Calculated properties

Formula  Symmetry  Method  Undoped conductivity over relaxation time (300 K) [×10¹⁸ per Ω m s]  Undoped conductivity over relaxation time (600 K) [×10¹⁸ per Ω m s]  Undoped conductivity over relaxation time (900 K) [×10¹⁸ per Ω m s]
BaMgGe  P4/nmm  HSE06 with spin–orbit coupling  24  25  27